First-principles data

Q: What does r2SCAN meta-GGA give for orthorhombic PbGe2S2Se [Cmc2_1]?
A: The unit cell volume (Z = 4) is 639.9 Å³.

Task: estimate the r2SCAN+D4 result for Na4Be4AsP3 [I4mm].
Answer: unit cell volume 382.4 Å³, number of atoms in the cell 24 and volume per atom 15.93 Å³

Task: estimate the HSE06+D3 result for TaW2ReS8 [Cmcm].
Answer: unit cell volume (48 atoms) 812.2 Å³ and volume per atom 16.92 Å³

Task: estimate the HSE06 hybrid DFT result for omega-titanium.
Answer: unit cell volume (3 atoms) 50.79 Å³